DFT results

amorphous Si0.56Al0.36Mg0.08O1.74 by r2SCAN+rVV10 (remark: a learned potential made the glass) -> electronic dielectric constant 2.42, static dielectric constant 5.89
amorphous Al95Sr5 oxide by r2SCAN+rVV10 (remark: a learned potential made the glass) -> electronic dielectric constant 2.85, static dielectric constant 9.53
amorphous W0.4Pb0.22Te0.38O2.18 by r2SCAN+rVV10 (remark: a learned potential made the glass) -> electronic dielectric constant 4.17, static dielectric constant 20.8
amorphous S-As (40 at.% As, balance S) by r2SCAN+rVV10 (remark: a learned potential made the glass) -> electronic dielectric constant 6.19, static dielectric constant 9.40
amorphous Zn0.76Sn0.18Ga0.06O1.21 by r2SCAN+rVV10 (remark: a learned potential made the glass) -> electronic dielectric constant 4.23, static dielectric constant 13.7
amorphous Nb0.66Ti0.21Ta0.13O2.4 by r2SCAN+rVV10 (remark: a learned potential made the glass) -> electronic dielectric constant 4.52, static dielectric constant 25.3
amorphous Zr0.31Hf0.28Ta0.23Ti0.18O2.12 by r2SCAN+rVV10 (remark: a learned potential made the glass) -> electronic dielectric constant 4.61, static dielectric constant 21.5
amorphous Ta0.78Hf0.17Si0.05O2.39 by r2SCAN+rVV10 (remark: a learned potential made the glass) -> electronic dielectric constant 4.30, static dielectric constant 19.1